r²SCAN predicts that Mg<sub>2</sub>NiCu<sub>4</sub>Zn (P4/mmm, #123) has an average imaginary part of the interband relative permittivity (800–2500 nm) of 33.